## SmTiGe (P4/nmm, no. 129)
r2SCAN results
permittivity at 633 nm (ε1): 11
permittivity at 633 nm (ε2): 17

## PtZn2Ga (P6_3/mmc, no. 194)
r2SCAN results
mean interband ε2 from 800 to 2500 nm: 14

## P3-type NaVS2
r2SCAN results
electrons per atom (filled shells, V 3d): 3.6
band centre from the valence band top (filled shells, V 3d): -2.00 eV
electrons per atom (filled shells, S 3p): 4.9
band centre from the valence band top (filled shells, S 3p): -3.24 eV

## amorphous SiO2
r2SCAN+rVV10 results
remark: a learned potential made the glass
density: 2.24 g/cm³

## RbMgAgTe2 (Cmme, no. 67)
r2SCAN results
hole mass (harmonic mean over directions): 0.643 m_e

## YSc3Ni4 (R-3m, no. 166)
r2SCAN results
shear modulus: 34.9 GPa
Young's modulus: 93.3 GPa
Poisson ratio: 0.34
density: 5.75 g/cm³
hydrostatic bulk modulus: 88.2 GPa
universal anisotropy index: 2.2

## Mg3Hf2NbN6 (C2/m, no. 12)
r2SCAN results
shear modulus: 150 GPa
Young's modulus: 362 GPa
Poisson ratio: 0.21
density: 7.68 g/cm³
hydrostatic bulk modulus: 204 GPa
universal anisotropy index: 0.38

## RbNbI2Cl4 (P-1)
r2SCAN results
remark: doubtful
hole mass (harmonic mean over directions): 2.768 m_e

## BaMg3La2 (P4/mmm, no. 123), neutral O_i, cell size N_atoms = 24
PBEsol results
density of states within about 0.4 eV of the Fermi level: 0.971 states/eV per atom

## NbPdAu2 (P4/mmm, no. 123)
r2SCAN results
resistivity times mean free path along worst axis: 13.3 ×10⁻¹⁶ Ω m²

## CaSc2Te4 (P2/m)
r2SCAN+rVV10 results
electrons per atom (filled shells, Sc 3d): 1.7
electrons per atom (filled shells, Te 5s): 1.8
band centre from the valence band top (filled shells, Te 5s): -10.87 eV
electrons per atom (filled shells, Te 5p): 4.8
band centre from the valence band top (filled shells, Te 5p): -2.46 eV

## CdHgSnGeAs4 (I-4, no. 82)
r2SCAN results
energy of formation: -0.1 eV per atom

## BiSbSTe2 (Cm, no. 8), ε_[010] = -1%, uniaxial
r2SCAN+D3(BJ) results
volume: 31 Å³ per atom

## ScTa2Al4 (I4/mmm, no. 139), Hf_Sc, substituted fraction x = 1/4
PBEsol results
density of states within about 0.4 eV of the Fermi level: 0.445 states/eV per atom

## Y3RhPt2InGe2 (Amm2, no. 38)
r2SCAN results
interband ε2 (3 eV): 17
interband ε2 (5 eV): 9.2

## Co8Rh (I4/mmm, no. 139)
r2SCAN results
remark: metallic, and in good metals electrons carry most of the heat
bulk over shear modulus: 2.05
longitudinal sound speed: 6.08 km/s
transverse sound speed: 3.31 km/s
mean sound speed: 3.69 km/s
Debye temperature: 490 K
minimum lattice thermal conductivity: 1.4 W/(m K)

## Pd3Au (I4/mmm)
r2SCAN results
Curie temperature: 144 K
mean field temperature: 180 K
Curie Weiss temperature: 180 K
magnon bandwidth: 392 meV

## rhombohedral perovskite LaCuO3
r2SCAN results
bulk modulus: 175 GPa

## Ra3Ga2O5F2 (I4/mmm, no. 139)
r2SCAN results
net moment: 0.0 μB per atom

## Cs4AuHCl2 (P2/m, no. 10)
TASK results
remark: doubtful
hole mass (harmonic mean over directions): 9.068 m_e

## ThMn6Pt21 (R-3, no. 148)
r2SCAN results
shear modulus: 72 GPa
Young's modulus: 196 GPa

## CsYZnTe3 (Cmcm, no. 63), temperature: 300
r2SCAN results
lattice thermal conductivity along c at 300 K by the Boltzmann equation in r2SCAN: 0.94 W/(m K)

## Y2Pt2In3 (C2/m)
r2SCAN results
resistivity times mean free path along worst axis: 17.7 ×10⁻¹⁶ Ω m²

## ZnIn2SnO6 (R3), N on O's site
r2SCAN, against HSE06's band edges results
defect's donor level, below the conduction-band bottom: 1.50 eV
defect's deepest level, from the nearer band edge: 1.47 eV
dopant acceptor level above the valence-band top: 2.20 eV

## C2N2Te2 (P212121), at 2 GPa
RS-DDH results
theoretical smallest direct gap: 3.476 eV

## beta-Si3N4, Al_Si-Hf_Si associate
PBE0 results
remark: some electrons of Al_Si–Hf_Si(-3) may be the host's own; some electrons of Hf_Si(-2) may be the host's own
binding energy (positive if they attract) (Al_Si(-1) + Hf_Si(-2) → Al_Si–Hf_Si(-3)): -0.83 eV

## Sr2AuZn4Si3 (P-4m2, no. 115)
r2SCAN results
absorption of a small sphere in water (400 to 700 nm): 12 μm²/μm³
absorption of a small sphere in water (700 to 1350 nm): 8.2 μm²/μm³

## RuMo2Te4 (P1)
r2SCAN+rVV10 shifted to the HSE06 gap results
theoretical onset above band gap: 0.17 eV
onset of direct absorption at 10 per μm: 0.93 eV
direct absorption at 589 nm: 34 per μm
efficiency of an ideal solar cell 0.5 μm thick by direct absorption: 14.9 %

## TlIn4Br5 (Immm, no. 71)
r2SCAN+rVV10 results
nearest neighbours (In–Br): 3.27 Å
nearest neighbours (Tl–Br): 3.28 Å

## MnFeNi4 (C2/m, no. 12)
r2SCAN results
elastic constant (C11): 283 GPa
elastic constant (C12): 177 GPa
elastic constant (C13): 92.2 GPa
elastic constant (C22): 238 GPa
elastic constant (C23): 168 GPa
elastic constant (C33): 269 GPa

## vacancy-ordered double perovskite Cs2PtCl6, (331)-oriented surface, terminated by 2 Cl, with CsCl beneath, from the bulk band edges
r2SCAN+rVV10 results
surface ionization energy: 7.2 eV

## 1L MoSSe (S side down)/vanadium disulfide interface
r2SCAN+rVV10 with HSE06 band edges results
remark: this method failed a lab check: a barrier's change between two contacts, against spectra
electron barrier: 1.11 eV
hole barrier: 0.839 eV